{"compound": "tetragonal EuAu2Ge2 (100) surface", "space_group": "I4/mmm", "system": "6.6 Å thick film", "method": "DFT-PBEsol", "surface energy [J/m²]": 1.00}